Q: What does Stillinger-Weber (force field) give for Hg2Zn3SeTe4 (space group Imm2)?
A: The unit cell volume is 585.0 Å³ and the number of atoms in the cell is 20.

Task: estimate the r2SCAN result for FeIr4 (space group R-3m, No. 166).
Answer: volume of the conventional unit cell (hexagonal axes) 208.0 Å³ and number of formula units Z 3

Task: estimate the LDA result for ZrMnPd6 (space group P4/mmm, No. 123).
Answer: volume of the unit cell (8 atoms) 116.5 Å³

Q: What does r2SCANh give for cubic Ag3PO4?
A: The volume of the unit cell is 217.4 Å³, the number of formula units Z is 2 and the volume per atom is 13.59 Å³.

Task: estimate the PBE result for Sn2GeSi (space group P-4m2, No. 115).
Answer: unit cell volume 115.4 Å³ and number of formula units Z 1

Task: estimate the r2SCAN+D3(BJ) result for C18H12IN3O3 (space group P-1, No. 2).
Answer: conventional cell volume (74 atoms) 772.1 Å³

Q: What does r2SCAN give for BaAu2GeTe4 (space group I222)?
A: The volume of the conventional unit cell is 546.7 Å³ and the number of atoms in the cell is 16.

Q: What does PBEsol give for Ag2Zn2AlGaSe6 (space group P1, No. 1)?
A: The cell volume V is 283.1 Å³ and the number of formula units Z is 1.

Q: What does MACE-MPA-0 (machine-learned potential) give for Hf6GeAs2 (space group P3, No. 143)?
A: The conventional cell volume is 342.3 Å³ and the number of formula units Z is 2.

Q: What does r2SCAN+D3(BJ)-ATM+SOC give for Cs3Ag3As2 (space group R-3m, No. 166)?
A: The cell volume V (hexagonal axes) is 780.3 Å³ and the number of formula units Z is 3.

Task: estimate the r2SCAN result for YV6Sn6 (space group P6/mmm, No. 191).
Answer: cell volume V 239.5 Å³ and number of atoms in the cell 13

Q: What does rMS-RPBEl give for MgNbZnNi (space group F-43m, No. 216)?
A: The cell volume V (16 atoms) is 240.3 Å³ and the volume per atom is 15.02 Å³.

Q: What does r2SCAN+U give for CrO(PO4) (space group Pnma, No. 62)?
A: The cell volume V (28 atoms) is 335.7 Å³.

Q: What does LDA give for BaSrBiSbO6 (space group R3, No. 146)?
A: The conventional cell volume (hexagonal axes, Z = 3) is 444.5 Å³ and the volume per atom is 14.82 Å³.

Task: estimate the PET-MAD-S 1.6 (machine-learned potential) result for BaSrTi2O6 (space group Imm2, No. 44).
Answer: unit cell volume 249.7 Å³ and number of atoms in the cell 20

Task: estimate the r2SCAN+rVV10 result for Hg3(BF4)AsS (space group P3m1).
Answer: unit cell volume 188.9 Å³ and number of formula units Z 1

Task: estimate the EAM (force field) result for theta-Al2Cu (space group I4/mcm).
Answer: volume of the unit cell 176.6 Å³, number of atoms in the cell 12 and volume per atom 14.72 Å³

Task: estimate the r2SCANh result for CuPN2 (space group Pna2_1, No. 33).
Answer: cell volume 153.6 Å³ and number of atoms in the cell 16

Q: What does PBEsol give for RhCu3 (space group P-6m2, No. 187)?
A: The volume of the conventional unit cell (Z = 1) is 48.34 Å³.

Q: What does HSE06 give for RbKH2S2O6 (space group P1)?
A: The unit cell volume is 180.1 Å³, the number of formula units Z is 1 and the volume per atom is 15.01 Å³.

Task: estimate the PBE result for RbAg3Se2 (space group C2/m, No. 12).
Answer: conventional cell volume (Z = 4) 621.4 Å³ and volume per atom 25.89 Å³

Q: What does r2SCAN+rVV10 give for Ca2AsI (space group R-3m, No. 166)?
A: The unit cell volume (hexagonal axes) is 365.0 Å³ and the number of formula units Z is 3.

Task: estimate the r2SCAN result for La8Zn2Al (space group C2/m).
Answer: unit cell volume 695.4 Å³ and number of formula units Z 2

Task: estimate the HSE06 result for Ni12AlSb3 (space group P4/mmm, No. 123).
Answer: unit cell volume (16 atoms) 193.1 Å³